Computed values

formula  space group  theory  electron-phonon mass enhancement parameter λ of minority-spin carriers  electron–phonon transport coupling constant λtr for minority-spin carriers
tetragonal Rh₅FeSc₂B₂  P4/mbm  DFT-PBEsol  0.43  0.45